Simulation summary

r²SCAN+U+rVV10 gives RbBiNiCl6 in #149 a magnitude of the Bi quadrupole coupling constant of 46.0 MHz, a highest ν_NQR(Bi) of 7.66 MHz, a principal component of the electric field gradient at the nickel site of 0.26 ×10²¹ V/m², an EFG asymmetry (Ni) of 0.00, a magnitude of the Ni quadrupole coupling constant of 1.03 MHz and a highest ν_NQR(Ni) of 0.517 MHz.

PBEsol gives HfTaNb2C2 in #156 a density of states within about 0.2 eV of the Fermi energy of 0.680 states/eV per atom, a free-carrier plasma energy averaged over all directions of 3.095 eV, an intraband plasma energy for polarisation parallel to the basal plane of 3.152 eV, a ħω_p,c of 2.979 eV, a ρ × λ (directional average) of 15.71 10⁻¹⁶ Ω m² and an in-plane ρλ product of 15.45 10⁻¹⁶ Ω m².

r²SCAN+rVV10 predicts that TlCd2InCl6 in #15 has an avg. Bader charge (Tl) of 0.76 e, an avg. Bader charge (Cd) of 1.21 e, an avg. Bader charge (In) of 0.80 e and an avg. Bader charge (Cl) of -0.66 e.

r²SCAN gives Rb3YSb2O6 in #164 a principal component of the electric field gradient at the oxygen site of 7.91 ×10²¹ V/m², an EFG asymmetry (O) of 0.11, a magnitude of the O quadrupole coupling constant of 4.90 MHz and a highest ν_NQR(O) of 1.47 MHz.

r²SCAN predicts that RuRh2Zn in #123 has a distance between the nearest rhodium and zinc atoms of 2.65 Å and a distance between the nearest ruthenium and rhodium atoms of 2.65 Å.

r²SCAN gives ordered Al0.75Ga0.25O in #1 a mean atomic volume of 14.8 A^3/atom.

r²SCAN+rVV10 predicts that VHSe in #11 has a reflectance dip wavelength of 660 nm and a R at the reflectance dip of 33 %.

TASK gives C6H18Cl4P2Si in P21/c (at 1 GPa) (remark: doubtful) an electron effective mass of 2.35 m₀.

r²SCAN+rVV10 gives V3S(110) grown on AgInS2(110) a shortest nearest-neighbor distance across the interface of 2.28 Å and an interface dipole (ID) of -1.48 eV.

r²SCAN+rVV10 predicts that the (100) face of K2AgBi in #63 (top layer K, then AgBi) has a γ_surf of 0.30 J m⁻².

r²SCAN gives V2Pt3Zn in #123 a lowest Γ-point phonon frequency excluding acoustic modes (imaginary reported as negative) of 65.66 cm⁻¹.

PET-OMat-S+D3(BJ) (machine-learned potential) predicts that AgHS in Aem2 (+1.5% biaxial strain in the (100) plane, other dimensions held) has a lowest Γ-point phonon frequency excluding acoustic modes (imaginary reported as negative) of 42.76 cm⁻¹.

r²SCAN with HSE06 band edges predicts that the V_P defect in BaSi2P2 in #105 has a no-phonon line energy for electron trapping by the defect in charge state +1 of 0.77 eV, a Franck–Condon shift for electron capture at charge +1 of 0.30 eV, a mean phonon energy of the q → q − 1 electron-capture transition with q = +1 of 24 meV, a lower bound on the HR factor for electron capture at charge +1 of 12.3, a classical NMP barrier (e⁻ capture, initial charge state +1) of 0.19 eV and a peak photon energy emitted if electron capture by the +1 charge state is radiative of 0.47 eV.

r²SCAN predicts that MgAlNpO6 in #163 has an n-type DOS effective mass of 17 m₀, an effective density of states in the conduction band at 300 K of 1.8e+21 cm⁻³, a CB1–CB2 separation of 0.00 eV, an effective mass of holes of 2.7 m₀, a hole DOS mass mdh of 2.8 m₀ and a VB effective density of states at 300 K of 1.2e+20 cm⁻³.

r²SCAN gives Pd2AgTl in #123 a plasma energy of 3.83 eV, an rms electron group velocity at EF of 7.80 ×10⁵ m/s, a λ × ρ0 of 27.6 ×10⁻¹⁶ Ω m², a ħω_p,min of 3.42 eV, a ħω_p (max) of 4.53 eV and a resistivity × MFP along the best axis of 20.4 ×10⁻¹⁶ Ω m².

r²SCAN predicts that Ti2AuN in #63 has a DOS(EF) (with SOC) of 0.36 per eV per atom.

r²SCAN gives Sc2Ni7 in #194 a partial DOS of Sc 3d states at EF per eV and Sc atom of 0.43 and a partial DOS of Ni 3d states at EF per eV and Ni atom of 0.74.

r²SCAN with HSE06 band edges gives La vacancy in orthorhombic LaScO3 in Pnma (in the growth that favours it most) a formation energy ΔEf with the Fermi level at the center of the bandgap of -0.10 eV.

HSE06 gives the (10-1) face of diselenium pentoxide (Se2O5) in #14 (top layer a half layer of O, then O, O, SeO, a half layer of O and Se, from the bulk band edges) an E_vac − E_CBM of 4.82 eV.

r²SCAN gives Bi3O4F in #13 an avg. Bader charge (Bi) of 1.93 e, an avg. Bader charge (O) of -1.24 e and an avg. Bader charge (F) of -0.84 e.

r²SCAN+U gives Li2CoW2O8 in P-1 an avg. on-site spring constant k of Li of 54 N/m, an avg. on-site spring constant k of Co of 160 N/m, an avg. on-site spring constant k of W of 800 N/m and an avg. on-site spring constant k of O of 263 N/m.

HSE06 predicts that La4SiO8 in #62 has a theoretical bandgap energy of 5.70 eV.

r²SCAN+U gives Fr2LiCoF6 in #12 a mean atomic volume of 17.3 A^3/atom.

HSE06 predicts that the C_i defect in 4H-silicon carbide in #186 has a (+1/+2) defect level above the top of the valence band of 1.00 eV, a (+1/+2) defect level below the bottom of the conduction band of 2.14 eV, a (0/+1) defect level above the top of the valence band of 1.53 eV, a (0/+1) defect level below the bottom of the conduction band of 1.61 eV, a (−1/0) defect level above the top of the valence band of 2.57 eV and a (−1/0) defect level below the bottom of the conduction band of 0.57 eV.

r²SCAN gives EuCrO4(OH) in #14 an elastic modulus c44 of 36.7 GPa, an elastic modulus c55 of 27.8 GPa, an elastic modulus c66 of 30.7 GPa, an elastic modulus c15 of 3.3 GPa, an elastic modulus c25 of 6.7 GPa and an elastic modulus c35 of 0.8 GPa.

r²SCAN gives BaSrAuGeSi2 in Fmmm a DOS(EF) (with SOC) of 0.18 per eV per atom.

HSE12s predicts that CdHg2SeTe2 in Cmc21 has a theoretical minimum direct band gap of 0.537 eV.

r²SCAN gives CaIr2Al9 in #191 an Ir 5d PDOS per atom integrated over occupied states of 8.2, an Ir 5d-band center vs. EF (occupied states) of -4.21 eV, an Al 3p PDOS per atom integrated over occupied states of 2.2 and an Al 3p-band center vs. EF (occupied states) of -3.82 eV.

r²SCAN+rVV10 predicts that the (011) face of Mg2BiN in #74 has a γ_surf of 0.76 J m⁻².

HSE06 gives In2Al5As4P3 in #160 (+1% biaxial strain in the (0001) plane) a theoretical bandgap energy of 1.69 eV.

r²SCAN gives Y8Ge3Se4S in #166 a partial DOS of Y 4d states at EF per eV and Y atom of 0.36, a partial DOS of Ge 4s states at EF per eV and Ge atom of 0.001, a partial DOS of Ge 4p states at EF per eV and Ge atom of 0.093, a partial DOS of Se 4p states at EF per eV and Se atom of 0.050 and a partial DOS of S 3p states at EF per eV and S atom of 0.038.

r²SCAN predicts that ScAl3Ge3 in #148 has a partial DOS of Sc 3d states at EF per eV and Sc atom of 0.36, a partial DOS of Al 3p states at EF per eV and Al atom of 0.059, a partial DOS of Ge 4s states at EF per eV and Ge atom of 0.015 and a partial DOS of Ge 4p states at EF per eV and Ge atom of 0.093.